compound, symmetry, case, functional, result
triclinic Ni2Sb9Sc9, P-1, treated as non-magnetic, r2SCAN meta-GGA, energy of formation -1.03 eV/atom
KCrO2, R-3m, "double counting: following, kelvin: 600", PBEsol+DMFT at 600 K, "magnetic ions' share of the states at the poorer edge of the gap by DMFT, taken as 0 if there is no gap or a wide band sets it 81 %; mean lasting moment of the Cr atoms by DMFT 2.9 μB"